[r²SCAN] La2Cu2O2SeS (P4mm): maximum polar LO phonon wavenumber = 551 1/cm